Calculated properties

hexagonal ZnSe; PBE+D3(BJ); unit-cell volume 91.55 Å³; number of formula units Z 2; volume per atom 22.89 Å³
SrAg₅Ga (I4̄m2, #119); AM05; unit-cell volume (14 atoms) 270.7 Å³